formula	symmetry	method	remark	net magnetic moment [μB per formula unit]
TaFe2Pt	P4/mmm	r2SCAN	another spin order may be lower	2.92
CrTiH5	Immm	r2SCAN+rVV10	another spin order may be lower	2.94
Na2PtO2	Immm	HSE06	-	0.00
Ba2CaWO6	I4/m	r2SCAN+rVV10	-	0.00
BaMgSn2	Pnma	r2SCAN	-	0.00
Dy3Ni6Al2	Im-3m	r2SCAN	4f moments left out	0.00
Sr2AuScO4	Imma	r2SCAN	-	0.00
CuHfTaS5	P21/m	r2SCAN+rVV10	-	0.00
ScMoO4	Pbcn	r2SCAN	-	0.00
Ni2Ga2Si	I4/mmm	r2SCAN	-	0.00
Co2Ir	P-6m2	r2SCAN	not the ground state	4.32
TiSn7O16	Immm	HSE06	-	0.00
NaAlSn3	Pnma	HSE06+D3	-	0.00
SF6	P-3m1	r2SCAN+rVV10	-	0.00
LiHgPb2	P-3m1	r2SCAN	-	0.00
KLuSnO4	Pmmn	r2SCAN+rVV10	-	0.00